Computed values

[r2SCAN+rVV10] CoTaTe5 [Cmcm]: absorption of a small sphere in water (400 to 700 nm) = 13 μm²/μm³, absorption of a small sphere in water (700 to 1350 nm) = 6.5 μm²/μm³
[evGW0@r2SCAN] Ga6Al2Se5S3 [P3m1]: computed band gap = 2.10 eV
[r2SCAN meta-GGA] Sr2Cr3As2O2 [I-4m2]: lowest optical phonon at the zone centre (negative if imaginary) = 71.97 cm⁻¹
[HSEsol] lead(II) chromate [P21/c, #14]: computed band gap = 2.87 eV [expt.: band gap = 2.3 eV]
[DFT-LDA] FeIr3 [P4/mmm, #123]: density of states within about 0.4 eV of the Fermi level = 1.125 states/eV per atom, largest spin moment on one atom = 1.204 μB
[r2SCAN meta-GGA] Fe2MnGa [Immm, #71]: bulk modulus = 124 GPa
[LDA+SOC] Ti2Cd [I4/mmm, #139]: formation energy = -0.12 eV per atom
[HSE06+D3] B11 ZrAg: lattice constant a = 3.418 Å, lattice constant c = 6.494 Å [expt.: a = 3.47 Å (TiCu type (B11))]